Simulation summary

WSeS (P-6m2) by r2SCAN+rVV10 and r2SCAN => band center of the strongest IR absorption 252 cm^-1, integrated IR intensity (strongest peak) 15.0 km/mol, total integrated IR intensity 21.1 km/mol, highest infrared-active longitudinal optical mode frequency 429 cm^-1